Computed values

formula & space group & theory & formation energy [eV/atom] \\
\hline
Tl$_3$AsS$_4$ & I-43m, cubic & r2SCAN+rVV10 & -0.3 \\